Computed values

Cu1 In1 S3 Zr1 (space group Cmcm, #63) / DFT (r2SCAN) / hole mass (along b): 0.40 m_e / hole mass (along c): 0.42 m_e / hole mass (along a): 1.2 m_e
cubic ZnS(110)/Mg2Ge(110) heterojunction / r²SCAN+rVV10 with HSE06 band edges / valence offset (film less substrate): -2.15 eV / conduction offset (film less substrate): 0.84 eV
Mn (space group I4/mmm) / DFT (r2SCAN) / mean Bader charge (Mn): 0.00 e
Au5 Lu1 (space group F-43m, #216) / DFT-PBEsol / bulk modulus: 149 GPa
Cu4 Mn1 Th1 (space group F-43m, #216) / DFT (r2SCAN) / density: 9.64 g/cm³ / cohesive energy: 4.23 eV/atom / states at Fermi level: 0.528 per eV per atom
AgAlTe2 (silver aluminum ditelluride) (space group P42/m, #84) / WC / formation energy: -0.2 eV/atom
As4 Cd1 In4 Se1 (space group R3m, #160) / HSE06 + spin-orbit coupling / undoped carriers of each sign (300 K): 1.3e+15 per cm³ / undoped carriers of each sign (600 K): 1.3e+17 per cm³ / undoped carriers of each sign (900 K): 8.5e+17 per cm³
Hf4VZn3 (space group P4/mmm) / DFT (r2SCAN) / field gradient Vzz (V): 2.65 ×10²¹ V/m² / field gradient's asymmetry (V): 0.00 / quadrupole coupling size (V): 3.33 MHz / highest NQR line (V): 0.714 MHz
non-crystalline Zr–Hf–La–O (17.3 at.% Zr, 9.4 at.% Hf, 8 at.% La and 65.3 at.% O) / r²SCAN+rVV10 (remark: a learned potential made the glass) / density: 6.71 g/cm³
K4Ti2(O2)2F8·H2O (space group C2/c, #15) / DFT (r2SCAN) / nearest neighbours (O–H): 0.97 Å / nearest neighbours (O–O): 1.45 Å / nearest neighbours (H–F): 1.86 Å / nearest neighbours (Ti–F): 1.88 Å / nearest neighbours (K–F): 2.58 Å
Cu4Zr7S16 (space group R3m), interstitial Cu / r²SCAN with HSE06 band edges (remark: Its formation energy is below zero at every Fermi level, so either the crystal takes up this defect in bulk, or a competing phase that would limit it isn't listed) / transition level above valence band (+1/0): 1.08 eV / transition level below conduction band (+1/0): 0.01 eV
Ca5 O6 Sr1 (space group C2/m, #12) / N12 / volume: 14 Å³/atom